Li₂MnSn₃O₈ (R3̄m, #166) by r2SCAN+U → volume 12 Å³ per atom
KCdVBr₆ (C2/c, #15) by r2SCAN+U+rVV10 shifted to the HSE06 gap → computed onset above band gap 0.01 eV, onset of direct absorption at 10 per μm 4.66 eV, direct absorption at 589 nm 0.00 per μm, efficiency of an ideal solar cell 0.5 μm thick by direct absorption 6.7 %
W₂RuPt (P4/mmm, #123) by DFT-PBEsol (remark: without LO-TO splitting) → top optical phonon 215 cm⁻¹
Al₃RhC₃ (R3̄m, #166), chemically disordered alloy by DFT-r2SCAN (remark: The cell didn't keep the structure that is given, since its atoms moved up to 1.4 Å from their sites, so its values are those of a distorted form) → energy of formation 0.1 eV per atom
Rb₄IrO₄ (C2/m, #12) by DFT-r2SCAN → Curie Weiss temperature -13 K
Zn2PN3 (Cmc21) by DFT-r2SCAN → lowest optical phonon at the zone centre (negative if imaginary) 130.8 cm⁻¹, mean lattice thermal conductivity at 300 K 28.57 W/(m K), mean lattice thermal conductivity at 300 K with a single isotope of each element 29.95 W/(m K)
Li₂TlScI₆ (R3, #146) by r2SCAN+rVV10 → energy above hull 46 meV/atom, cohesive energy 3.07 eV/atom, density 4.85 g/cm³, formation energy with spin-orbit coupling -1.192 eV/atom
Ce₄FeO₁₀ (P2/c, #13) by r2SCAN+U → electron density of states mass 2.2 m_e, effective density of conduction states at 300 K 8.3e+19 per cm³, distance to the next conduction band of its spin 0.29 eV, hole mass 3.5 m_e, hole density of states mass 9.0 m_e, effective density of valence states at 300 K 6.8e+20 per cm³
Zr2RhZn (Fm-3m) by PET-OMAD-S (machine-learned potential) → lowest optical phonon at the zone centre (negative if imaginary) 17.37 cm⁻¹
CaAg₂GeS₄ (I222, #23) by DFT-r2SCAN → electron Frohlich coupling 1.21, electron polaron binding 29 meV, electron polaron mass 0.34 m_e, hole Frohlich coupling 1.53, hole polaron binding 37 meV, hole polaron mass 0.57 m_e
Hf₄BP₃ (Pm3̄m, #221) by AM05 → volume 16 Å³ per atom
Sr2CoMnO6 (I4/mmm) by r2SCAN+U → electrons per atom (filled shells, Co 3d) 6.8, band centre from the Fermi level (filled shells, Co 3d) -4.88 eV, electrons per atom (filled shells, Mn 3d) 4.8, band centre from the Fermi level (filled shells, Mn 3d) -3.71 eV, electrons per atom (filled shells, O 2p) 5.1, band centre from the Fermi level (filled shells, O 2p) -2.30 eV
Gd₃MgO (Pm3̄m, #221) by r2SCAN+rVV10 → largest atomic moment 7.07 μB, magnetisation 0.00 T, size of the spin polarisation at Fermi level 0.00 %, lead of parallel spins over the best other order -16 meV per magnetic atom
Bi₂NpMoO₈ (Cmmm, #65) by r2SCAN shifted to the HSE06 gap → refractive index at long wavelengths 2.62, electronic permittivity 6.85, refractive index at 589 nm 2.84, birefringence at long wavelengths 0.108, birefringence at 589 nm 0.062, onset of direct absorption at 1 per μm 1.54 eV
A15 Nb₃Au, point defect V_Nb⁰, 32-site supercell, μ_Au at the Au-rich limit by PET-OMat-S (machine-learned potential) → defect formation energy 2.1 eV
Hf₄SnSe₅Te₅ (P3m1, #156) by rev-vdW-DF2 → energy of formation -0.9 eV per atom
RbBa2P5O15 (Pc) by DFT-r2SCAN → computed band gap 6.0 eV
Au₄In₃Sn₃ (Cm, #8) by DFT-r2SCAN → electrons per atom (filled shells, Sn 5s) 1.6, band centre from the Fermi level (filled shells, Sn 5s) -7.00 eV, electrons per atom (filled shells, Sn 5p) 2.6, band centre from the Fermi level (filled shells, Sn 5p) -3.42 eV
ScZr₃O (Pm3̄m, #221) by DFT-r2SCAN → computed band gap 0.0 eV
La12Ni6P (Im-3) by DFT-r2SCAN → permittivity at 633 nm (ε1) -3.8, permittivity at 633 nm (ε2) 16
Mg₂CdZnS₄ (Cm, #8) by DFT-HSE06 → bulk modulus 62 GPa
LaAgSn (P6₃mc, #186) by DFT-r2SCAN → shear modulus 36.9 GPa, Young's modulus 93.3 GPa, Poisson ratio 0.26, density 7.55 g/cm³, hydrostatic bulk modulus 63.0 GPa, universal anisotropy index 0.46
Cs₂Ag₃ (P3̄m1, #164), spin-orbit: if heavy by isotropic Eliashberg theory in r2SCAN → superconducting temperature by isotropic Eliashberg theory in r2SCAN, with any correction for spin-orbit coupling 0.4 K
Bi₃In₃S₈ (R3̄m, #166) by r2SCAN+SOC (remark: The undoped crystal's own electrons and holes change the coefficient by 10 μV/K or more up to 10²¹ per cm³ at 300 K, up to 10²¹ at 600 K and up to 10²¹ at 900 K, and the second set's often at heavier doping and lower temperature too. Those values, of which some even have their sign reversed, hang on the overlap, and on giving electrons and holes the same relaxation time. r2SCAN can close a real gap. HSE06 gives these bands no gap) → undoped Seebeck coefficient with scattering by density of states (300 K) 18 μV/K, undoped Seebeck coefficient with scattering by density of states (600 K) 29 μV/K, undoped Seebeck coefficient with scattering by density of states (900 K) 36 μV/K